DFT results

compound; space group; system; method; defect formation energy [eV]
Sr3Ca4Zn; #123; C_i^0, 32-atom cell, from the pure elements; r2SCAN+D3(BJ)-ATM; 0.42